[PET-OMat-S (machine-learned potential)] intermetallic Ba2Cu4Zn5 (space group C2/m): conventional cell volume = 466.1 Å³, number of atoms in the cell = 22
[r2SCAN] ReO3-type aluminum fluoride: conventional cell volume (Z = 1) = 46.48 Å³
[PBEsol] c-indium oxide: conventional cell volume (Z = 16) = 1046 Å³, volume per atom = 13.07 Å³
[GAM] omega-phase zirconium: conventional cell volume (3 atoms) = 70.65 Å³
[HSE06] Zn8N4H3F (space group C222): conventional cell volume (Z = 2) = 339.8 Å³
[LDA] Sn2CGe (space group R3m): conventional cell volume (hexagonal axes) = 261.6 Å³, number of atoms in the cell = 12, volume per atom = 21.80 Å³
[r2SCAN] Mg2Mo3O8 (magnesium molybdenum oxide) (space group P6_3mc): conventional cell volume = 284.4 Å³, number of formula units Z = 2
[revTPSS] intermetallic CoIn (space group P6/mmm): conventional cell volume (6 atoms) = 101.2 Å³
[r2SCAN] SnCdSTe (space group Pmmn): conventional cell volume (Z = 2) = 211.4 Å³, volume per atom = 26.42 Å³
[PBEsol] lithium cyanide (space group Pnma): conventional cell volume = 208.7 Å³, number of formula units Z = 4, volume per atom = 17.39 Å³
[MACE-MPA-0 (machine-learned potential)] Al4Sb3Bi (space group Pmm2): conventional cell volume (8 atoms) = 245.3 Å³
[HSE06] BaSrPbF6 (space group Imm2): conventional cell volume (18 atoms) = 322.3 Å³, volume per atom = 17.91 Å³
[MACE-MPA-0 (machine-learned potential)] PbBi3Fe3TiO12 (space group R3): conventional cell volume (hexagonal axes, Z = 3) = 787.7 Å³
[r2SCAN] RbNaAl2Si2 (rubidium sodium aluminum silicide) (space group P4mm): conventional cell volume = 150.5 Å³, number of atoms in the cell = 6
[LDA] ZrHfGeS6 (space group P3m1): conventional cell volume (Z = 1) = 178.6 Å³, volume per atom = 19.84 Å³
[GFN1-xTB (tight binding)] Si5C (space group Cm): conventional cell volume = 219.6 Å³, number of formula units Z = 2
[PET-OMat-S (machine-learned potential)] Hg4SnSe5 (space group I4/mmm): conventional cell volume (20 atoms) = 502.0 Å³
[PET-OMat-S (machine-learned potential)] PdPtCu4Zn6 (space group I4/mmm): conventional cell volume = 324.6 Å³, number of formula units Z = 2, volume per atom = 13.52 Å³
[PET-OMat-S (machine-learned potential)] Zr2Ta2NbRu (space group C2/m): conventional cell volume (12 atoms) = 233.7 Å³
[PBEsol] FeBeGe (space group I4mm): conventional cell volume = 62.70 Å³, number of formula units Z = 2, volume per atom = 10.45 Å³
[r2SCAN] Mn2Pt4P (manganese platinum phosphide) (space group I4/mmm): conventional cell volume = 210.4 Å³, number of formula units Z = 2, volume per atom = 15.03 Å³
[MACE-MPA-0+D3(BJ) (machine-learned potential)] GaAlO3 (space group R-3): conventional cell volume (hexagonal axes, Z = 6) = 275.3 Å³
[r²SCAN+D3(BJ)-ATM] Mg2BrI3 (space group Pm): conventional cell volume = 197.7 Å³, number of formula units Z = 1
[MACE-MPA-0 (machine-learned potential)] Ba4SnSiTe8 (space group Pm): conventional cell volume = 557.0 Å³, number of formula units Z = 1